Simulation summary

1. W7Mo4Cr [P1, #1]: r²SCAN E above hull 56 meV/atom, atomisation energy per atom 6.76 eV/atom, N(EF) 0.45 per eV per atom, bare Sommerfeld coefficient 12.6 mJ/(mol K²), D_calc 15.32 g/cm^3, formation energy with SOC 0.060 eV/atom
2. HfZr2Sb3 [Cmcm, #63]: r²SCAN E above hull 0.0 meV/atom, atomisation energy per atom 4.99 eV/atom, N(EF) 0.63 per eV per atom, bare Sommerfeld coefficient 8.94 mJ/(mol K²), D_calc 8.56 g/cm^3, formation energy with SOC -0.760 eV/atom
3. La4SbAs3 [Pmmm]: r2SCAN+rVV10 E above hull 25 meV/atom, atomisation energy per atom 5.34 eV/atom, N(EF) 0.04 per eV per atom, bare Sommerfeld coefficient 0.72 mJ/(mol K²), D_calc 6.08 g/cm^3, formation energy with SOC -1.735 eV/atom
4. TaRh4Al5 [P4/mmm]: r²SCAN E above hull 20 meV/atom, atomisation energy per atom 5.75 eV/atom, N(EF) 0.27 per eV per atom, bare Sommerfeld coefficient 6.4 mJ/(mol K²), D_calc 8.71 g/cm^3, formation energy with SOC -0.982 eV/atom
5. BiCu2O4 [Fddd, #70]: r2SCAN+U E above hull 113 meV/atom, N(EF) 0.27 per eV per atom, bare Sommerfeld coefficient 4.48 mJ/(mol K²), D_calc 7.95 g/cm^3, formation energy with SOC -0.796 eV/atom
6. CaRu4P3 [P4/mmm, #123]: r²SCAN E above hull 67 meV/atom, atomisation energy per atom 5.44 eV/atom, N(EF) 0.66 per eV per atom, bare Sommerfeld coefficient 12.40 mJ/(mol K²), D_calc 7.25 g/cm^3
7. LaSc2Ag2 [P4/mbm]: r²SCAN E above hull 121 meV/atom, atomisation energy per atom 3.65 eV/atom, N(EF) 0.91 per eV per atom, bare Sommerfeld coefficient 10.65 mJ/(mol K²), D_calc 6.15 g/cm^3
8. Y5Rh2Zn [I4/mcm, #140]: r²SCAN E above hull 24 meV/atom, atomisation energy per atom 4.69 eV/atom, N(EF) 0.69 per eV per atom, bare Sommerfeld coefficient 13.04 mJ/(mol K²), D_calc 6.05 g/cm^3
9. MoNiPt [Imm2, #44]: r²SCAN E above hull 10 meV/atom, atomisation energy per atom 5.56 eV/atom, N(EF) 0.64 per eV per atom, bare Sommerfeld coefficient 4.53 mJ/(mol K²), D_calc 14.17 g/cm^3, formation energy with SOC -0.231 eV/atom
10. YbVO3 [P-1, #2]: r2SCAN+U E above hull 0.0 meV/atom, N(EF) 0.62 per eV per atom, bare Sommerfeld coefficient 7.35 mJ/(mol K²), D_calc 8.25 g/cm^3, formation energy with SOC -3.119 eV/atom
11. CoMn4O8 [C2/m, #12]: r²SCAN E above hull 76 meV/atom, atomisation energy per atom 4.97 eV/atom, N(EF) 0.09 per eV per atom, bare Sommerfeld coefficient 2.7 mJ/(mol K²), D_calc 4.80 g/cm^3
12. AgIn12Bi3 [P4/mmm, #123]: r²SCAN E above hull 82 meV/atom, atomisation energy per atom 2.37 eV/atom, N(EF) 0.42 per eV per atom, bare Sommerfeld coefficient 15.7 mJ/(mol K²), D_calc 8.03 g/cm^3, formation energy with SOC 0.036 eV/atom
13. Sc6GeAs5 [C2/m, #12]: r²SCAN E above hull 50 meV/atom, atomisation energy per atom 4.96 eV/atom, N(EF) 0.22 per eV per atom, bare Sommerfeld coefficient 6.4 mJ/(mol K²), D_calc 4.82 g/cm^3
14. Sc4Rh3Pd [P4/mmm, #123]: r²SCAN E above hull 6 meV/atom, atomisation energy per atom 5.59 eV/atom, N(EF) 0.40 per eV per atom, bare Sommerfeld coefficient 7.52 mJ/(mol K²), D_calc 7.32 g/cm^3
15. Zr5Al3 [P63/mcm]: r²SCAN E above hull 61 meV/atom, atomisation energy per atom 5.29 eV/atom, N(EF) 0.97 per eV per atom, bare Sommerfeld coefficient 18.32 mJ/(mol K²), D_calc 5.35 g/cm^3 [lab value: Zr5Al3 (phase not stated): density = 5.392 g/cm³ (X-ray density)]
16. HfPd6Ge [Cmmm, #65]: r²SCAN E above hull 69 meV/atom, atomisation energy per atom 4.95 eV/atom, N(EF) 0.23 per eV per atom, bare Sommerfeld coefficient 4.40 mJ/(mol K²), D_calc 12.02 g/cm^3, formation energy with SOC -0.594 eV/atom
17. RhPd4Pt5 [P4/mmm, #123]: r²SCAN E above hull 2 meV/atom, atomisation energy per atom 5.06 eV/atom, N(EF) 1.46 per eV per atom, bare Sommerfeld coefficient 34.3 mJ/(mol K²), D_calc 16.65 g/cm^3, formation energy with SOC -0.042 eV/atom
18. Ti3In2Al [P4/mmm, #123]: r²SCAN E above hull 3 meV/atom, atomisation energy per atom 4.06 eV/atom, N(EF) 0.54 per eV per atom, bare Sommerfeld coefficient 7.68 mJ/(mol K²), D_calc 6.12 g/cm^3
19. La4Mg3Ni [P4/mmm]: r²SCAN E above hull 54 meV/atom, atomisation energy per atom 3.31 eV/atom, N(EF) 0.77 per eV per atom, bare Sommerfeld coefficient 14.56 mJ/(mol K²), D_calc 4.93 g/cm^3
20. HfRu3Ga2 [P-3m1]: r²SCAN E above hull 0.0 meV/atom, atomisation energy per atom 5.74 eV/atom, N(EF) 0.59 per eV per atom, bare Sommerfeld coefficient 8.28 mJ/(mol K²), D_calc 11.8 g/cm^3, formation energy with SOC -0.585 eV/atom
21. Ba3Sr5Cu5Co3O24 [P1, #1]: r2SCAN+U E above hull 147 meV/atom, N(EF) 0.44 per eV per atom, bare Sommerfeld coefficient 41.6 mJ/(mol K²), D_calc 6.16 g/cm^3
22. MgRu2Ge2 [P4/mbm, #127]: r²SCAN E above hull 79 meV/atom, atomisation energy per atom 4.66 eV/atom, N(EF) 0.35 per eV per atom, bare Sommerfeld coefficient 4.10 mJ/(mol K²), D_calc 8.31 g/cm^3
23. Mg4Au5Al [P4/mmm, #123]: r²SCAN E above hull 25 meV/atom, atomisation energy per atom 3.31 eV/atom, N(EF) 0.25 per eV per atom, bare Sommerfeld coefficient 5.9 mJ/(mol K²), D_calc 10.71 g/cm^3, formation energy with SOC -0.564 eV/atom
24. Ca2YSnO [P4/mmm]: r²SCAN E above hull 114 meV/atom, atomisation energy per atom 4.55 eV/atom, N(EF) 0.49 per eV per atom, bare Sommerfeld coefficient 5.75 mJ/(mol K²), D_calc 4.61 g/cm^3, formation energy with SOC -1.675 eV/atom